* Heusler Ni$_{2}$TaAl: r2SCAN meta-GGA energy liberated on incorporation of N$_{2}$ 6.26 eV per molecule, first-step N$_{2}$ uptake by mass 0.9 %